{"compound": "Al6CeCo3", "space_group": "Cmcm, orthorhombic", "method": "DFT-r2SCAN", "total spin moment [μB per formula unit]": 0.33}
{"compound": "PdNi3", "space_group": "I4/mmm", "method": "optB88-vdW", "total spin moment [μB per formula unit]": 2.27}
{"compound": "GeInS", "space_group": "R-3m, rhombohedral", "method": "vdW-DF3-opt2", "total spin moment [μB per formula unit]": 0.00}
{"compound": "Y2CoNi3", "space_group": "R-3m", "method": "DFT-r2SCAN", "total spin moment [μB per formula unit]": 0.00}